DFT results

LDA predicts that orthorhombic ordered Mg0.5Cd0.5B2H8 [No. 35] (remark: doubtful: it includes the strain energy of another functional's geometry) has a formation energy referenced to the P42nm phases of MgB2H8 and CdB2H8 of 0.472 meV atom⁻¹.